DFT results

(120) orthorhombic RaTiO3 surface (space group Pbcm, orthorhombic) | r2SCAN | E_surf 0.6 J/m^2
(321) tetragonal ordered Mg2.5Zn0.5Ga surface (space group I4/mcm, tetragonal) | r2SCAN | E_surf 0.8 J/m^2
(111) cubic Mn3Ni20P6 surface (space group Fm-3m, cubic) | r2SCAN | E_surf 1.7 J/m^2
K2(H6TeO6)(SeO4) (space group C2/c), (111) surface, ending in KH2 over K | r2SCAN | E_surf 0.3 J/m^2
(100) tetragonal Hf2PdGe2 surface (space group P4/mbm, tetragonal), slab thickness = 6.5 Å | mBEEF (remark: doubtful: it includes the strain energy of another functional's geometry) | E_surf 1.8 J/m^2
(110) tetragonal LuFeNO surface (space group P4/mmm, tetragonal), slab thickness = 9.2 Å | PBEsol | E_surf 0.8 J/m^2
(101) tetragonal K2SCl4Br2 surface (space group I4/m, tetragonal), slab thickness = 17.0 Å | PBEsol | E_surf 0.1 J/m^2
(100) tetragonal ordered AlP0.25As0.5Sb0.25 surface (space group I-42m, tetragonal), slab thickness = 14.4 Å | HSE06 | E_surf 1.2 J/m^2
(010) monoclinic Na2RuO3 surface (space group C2/c, monoclinic), terminated by half a layer of Na2Ru2, with 2 O beneath | r2SCAN | E_surf 1.3 J/m^2
Mn5FeCo6 (space group Cmmm), (010) surface | r2SCAN | E_surf 2.4 J/m^2
(101) orthorhombic HfTaZnGa4Ge surface (space group Pmm2, orthorhombic) | r2SCAN | E_surf 1.5 J/m^2
(110) tetragonal ordered IrIn0.5Ga0.5 surface (space group P4/mmm, tetragonal), slab thickness = 10.5 Å | r2SCAN | E_surf 1.6 J/m^2